Calculated properties

compound & symmetry & functional & result \\
\hline
Ti5Re4Al & P4/mmm & DFT-r2SCAN & spin polarisation of the current, negative for the minority spin 0.00 %; lowest plasma frequency of any direction 2.98 eV; highest plasma frequency of any direction 5.50 eV; resistivity times mean free path 11.0 10⁻¹⁶ Ω m²; resistivity times mean free path, along the best axis 8.3 10⁻¹⁶ Ω m²; resistivity times mean free path, along the worst axis 29.5 10⁻¹⁶ Ω m² \\
Ti6Ni17Si7 & Fm-3m & DFT-r2SCAN & spin polarisation of the current, negative for the minority spin 0.00 %; lowest plasma frequency of any direction 1.84 eV; highest plasma frequency of any direction 1.84 eV; resistivity times mean free path 28.6 10⁻¹⁶ Ω m²; resistivity times mean free path, along the best axis 28.6 10⁻¹⁶ Ω m²; resistivity times mean free path, along the worst axis 28.6 10⁻¹⁶ Ω m² \\
PaTcGe & P-62m & DFT-r2SCAN & spin polarisation of the current, negative for the minority spin 0.00 %; lowest plasma frequency of any direction 1.65 eV; highest plasma frequency of any direction 3.59 eV; resistivity times mean free path 21.2 10⁻¹⁶ Ω m²; resistivity times mean free path, along the best axis 10.7 10⁻¹⁶ Ω m²; resistivity times mean free path, along the worst axis 42.0 10⁻¹⁶ Ω m² \\
BaInNb2O6 & Fm-3m & DFT-r2SCAN & spin polarisation of the current, negative for the minority spin 0.00 %; lowest plasma frequency of any direction 3.79 eV; highest plasma frequency of any direction 3.79 eV; resistivity times mean free path 21.2 10⁻¹⁶ Ω m²; resistivity times mean free path, along the best axis 21.2 10⁻¹⁶ Ω m²; resistivity times mean free path, along the worst axis 21.2 10⁻¹⁶ Ω m² \\
TaNb4Sb2 & I4/mmm & r²SCAN+rVV10 & spin polarisation of the current, negative for the minority spin 0.00 %; root-mean-square Fermi velocity 4.63 10⁵ m/s; lowest plasma frequency of any direction 2.96 eV; resistivity times mean free path 11.8 10⁻¹⁶ Ω m²; resistivity times mean free path, along the best axis 9.2 10⁻¹⁶ Ω m²; resistivity times mean free path, along the worst axis 28.1 10⁻¹⁶ Ω m² \\
ScSe (scandium monoselenide) & P6_3/mmc & DFT-r2SCAN & spin polarisation of the current, negative for the minority spin 0.00 %; lowest plasma frequency of any direction 3.12 eV; highest plasma frequency of any direction 4.47 eV; resistivity times mean free path 16.5 10⁻¹⁶ Ω m²; resistivity times mean free path, along the best axis 10.7 10⁻¹⁶ Ω m²; resistivity times mean free path, along the worst axis 22.6 10⁻¹⁶ Ω m² \\
Sn3SbAs2 & I4/mmm & r²SCAN+rVV10 & spin polarisation of the current, negative for the minority spin 0.00 %; root-mean-square Fermi velocity 13.99 10⁵ m/s; lowest plasma frequency of any direction 7.98 eV; resistivity times mean free path 10.5 10⁻¹⁶ Ω m²; resistivity times mean free path, along the best axis 10.0 10⁻¹⁶ Ω m²; resistivity times mean free path, along the worst axis 11.6 10⁻¹⁶ Ω m² \\
Lu2Co3Al & R-3m & DFT-r2SCAN & spin polarisation of the current, negative for the minority spin 31 %; lowest plasma frequency of any direction 3.46 eV; highest plasma frequency of any direction 4.63 eV; resistivity times mean free path 13.6 10⁻¹⁶ Ω m²; resistivity times mean free path, along the best axis 11.1 10⁻¹⁶ Ω m²; resistivity times mean free path, along the worst axis 15.4 10⁻¹⁶ Ω m² \\